Computed values

According to r2SCAN, tetragonal La₂Pd₃Zn₄Ga (P-4m2, #115) has a bulk modulus of 92 GPa.

According to r2SCAN, La2IrGe2 (I41/amd) has a volume of 24.5 Å³/atom.

According to r2SCAN+U+rVV10, orthorhombic TiBrCl₂ (Amm2, #38) has a mean spins with what they induce (Ti) of 1 μB.

At the r2SCAN level, Li2GeTeO6 (R3) shows a hole mass (in the ab plane) of 7.6 m_e and a hole mass (along c) of 4.4 m_e.

At the HSE06 level, the cubic germanium (100)/tetragonal zinc tin phosphide (100) heterojunction, lattice match 2 (remark: this method missed its lab check) shows a valence offset (film less substrate) of 0.75 eV and a conduction offset (film less substrate) of -0.26 eV.

According to r2SCAN, hexagonal ErCo₃Ga₂ (P6/mmm, #191) has a states at the Fermi level of 0.54 per eV per atom.

According to r2SCAN+rVV10, La2GeTe (Pmmn) has an absorption of a small sphere in water (400 to 700 nm) of 14 μm²/μm³ and an absorption of a small sphere in water (700 to 1350 nm) of 6.1 μm²/μm³.

According to SCAN+rVV10, hexagonal ordered Cd₀.₅Hg₀.₅O (P6₃/mmc, #194) has an energy of formation of -0.86 eV/atom.

According to r2SCAN+rVV10, Fm-3m PtIn2(110) on Pm-3n Nb3Pt(110) has a work of separation of 3.27 J/m², a shortest distance across of 2.67 Å and a contact potential of 0.366 eV.

At the r2SCAN with HSE06 band edges level, an O dopant on a N site (O_N) in monoclinic Sr₂(CN₂)Cl₂ (C2/m, #12) (remark: further charges may be stable) shows a unpaired electrons (charge +1) of 0.00, a unpaired electrons (charge 0) of 1 and a unpaired electrons (charge -1) of 0.00.

According to r2SCAN+SOC, orthorhombic ZnInGaO₄ (Cmcm, #63) has a undoped conductivity over relaxation time (a, 900 K) of 0.00066 ×10¹⁸ per Ω m s, a undoped conductivity over relaxation time (b, 900 K) of 0.00054 ×10¹⁸ per Ω m s and a undoped conductivity over relaxation time (c, 900 K) of 0.00054 ×10¹⁸ per Ω m s.

At the r2SCAN level, orthorhombic PbBi₂NpO₈ (Cmmm, #65) shows a nearest neighbours (Np–O) of 2.00 Å, a nearest neighbours (Bi–O) of 2.21 Å and a nearest neighbours (Pb–O) of 2.34 Å.

According to r2SCAN, CoNiP2 (Pmc21) has a nearest neighbours (Co–P) of 2.22 Å and a nearest neighbours (Ni–P) of 2.27 Å.

According to HSE06, Ga substituting for Si at the Si(001)/SiO₂ interface (graded model) (1.69 × 10¹⁴ atoms per square centimeter) (remark: an idealized interface; this method failed its lab check) has a segregation energy (from the interior of Si) of -0.13 eV.

According to r2SCAN+rVV10, monoclinic C₁₆H₁₂FeN₈ (C2/c, #15) has an energy of formation of 0.05 eV/atom.

At the r2SCAN+SOC level, rhombohedral Y₂FeRu₃ (R-3m, #166) shows a spin magnetisation of 0.23 T.

According to r2SCAN, the 121Sb Mössbauer spectrum of rhombohedral MnFe₂Sb₂(PO₄)₆ (R-3, #148) has an isomer shift against InSb (Sb) of 9.75 mm/s, a quadrupole coupling (Sb) of -0.76 mm/s, a field gradient Vzz (Sb) of 1.73 ×10²¹ V/m² and a field gradient's asymmetry (Sb) of 0.00.

At the r2SCAN+rVV10 level, cubic K₃HTe (Pm-3m, #221) shows an energy above hull of 0.0 meV/atom, a cohesive energy of 2.41 eV/atom, a density of 2.76 g/cm³ and a formation energy with spin-orbit coupling of -0.880 eV/atom.

According to r2SCAN+rVV10, monoclinic BaSr₂LaSe₄ (P2/m, #10) has a colour CIELAB (L*) of 39, a colour CIELAB (a*) of -2, a colour CIELAB (b*) of -12 and a colour CIELAB (C*) of 12.

At the r2SCAN+U level, monoclinic MnFeF₄ (P2₁/c, #14) shows a distance to the next valence band of its spin of 0.77 eV.

At the r2SCAN+U+rVV10 level, orthorhombic Rb₃FeBr₅ (Ibam, #72) shows an energy above hull of 2 meV/atom and a density of 3.86 g/cm³.

According to r2SCAN+rVV10, triclinic C₁₄H₃₂Gd₂O₂₈ (P-1, #2) has a magnetisation of 0.25 T.

According to HSE06 with r2SCAN's spin-orbit shift, platinum diselenide/tin disulfide bilayer has a computed lower sheet's gap of 2.457 eV and a computed upper sheet's gap of 1.741 eV.

According to r2SCAN+rVV10, NiVSe4 (Cm) has an energy of formation of -0.54 eV/atom.